Task: estimate the r2SCAN result for the (211) surface of TaWB2 (C2/m).
Answer: molecular N2 adsorption energy (DFT, r2SCAN) -0.77 eV